According to OFR2, K2NiF4-type Ba2ZrO4 has a volume of the unit cell (Z = 2) of 232.7 Å³.
According to GGA-PBEsol, ordered Zr0.5Ti0.5Si (Pmc21) has a volume of the unit cell (8 atoms) of 128.0 Å³.
According to GGA-PBEsol, Hf3 O8 Ti1 (P2/m) has a volume of the unit cell of 142.0 Å³, a number of formula units Z of 1 and a volume per atom of 11.84 Å³.
According to GGA-PBEsol, Ge1 N8 Si2 Sn1 Zn4 (P1) has a volume of the unit cell of 180.5 Å³ and a number of formula units Z of 1.